DFT results

* intermetallic MgLa4Ga (P4/mmm): r²SCAN+D4 cell volume 185.9 Å³, number of formula units Z 1
* Cu6GaGe (R-3m): r2SCAN cell volume (hexagonal axes) 295.2 Å³, number of atoms in the cell 24
* Fe3Co3Rh2 (R-3m): r2SCAN cell volume (hexagonal axes, 24 atoms) 297.8 Å³
* KPtC6Sb2 (P3m1): r2SCAN cell volume (Z = 1) 177.0 Å³
* cesium cadmium phosphide CsCd4P3 (P4/mmm): PBEsol cell volume (8 atoms) 201.2 Å³
* potassium copper hydride KCuH3 (Pm-3m): LDA cell volume 46.97 Å³, number of atoms in the cell 5
* Bi3CZr5 (P63/mcm): r2SCAN cell volume 381.8 Å³, number of formula units Z 2, volume per atom 21.21 Å³
* intermetallic Nb5In2 (C2/m): r²SCAN+rVV10 cell volume 263.5 Å³, number of atoms in the cell 14
* Sn3CGe2 (P3m1): LDA cell volume (6 atoms) 143.6 Å³
* yttrium silicide Y2Si5 (Cm): r2SCAN cell volume (Z = 18) 2511 Å³, volume per atom 19.93 Å³
* intermetallic Ta4RhNi (I422): MACE-MPA-0 (machine-learned potential) cell volume (12 atoms) 197.7 Å³
* indium gallium arsenide InGa2As3 (Imm2): r2SCAN cell volume (12 atoms) 294.5 Å³
* palladium lead antimonide Pd3Pb2Sb (P63/mmc): r²SCAN+rVV10 cell volume 253.4 Å³, number of atoms in the cell 12, volume per atom 21.12 Å³
* InAl3Se4 (R3m): r²SCAN+rVV10 cell volume (hexagonal axes) 1253 Å³, number of atoms in the cell 48
* BaNiSnGe2 (I4mm): HSE06 cell volume 219.4 Å³, number of atoms in the cell 10
* tetragonal tungstia (P4/ncc): r2SCAN cell volume 217.4 Å³, number of formula units Z 4